Calculated properties

antiperovskite InNi3N | AM05+U | volume of the unit cell (Z = 1): 55.53 Å³